Computed values

When the La-Pd compound La₃Pd₄ [R3̄, rhombohedral] is calculated with r²SCAN, the K0 is 77 GPa.